Formula, Space group, Functional, Remark, Magnetic moment [μB/formula unit]
Na4NiOF4, R3m, r²SCAN+U, -, 0.00
BaFeRhO6, P312, BLYP, doubtful; other calculations of this phase find no net moment, 1.03